Simulation summary

crystal, space group, method, cell volume V (30 atoms) [Å³]
O₉Pb₃Sn₂Zr, Cm, MACE-MPA-0 (machine-learned potential), 440.8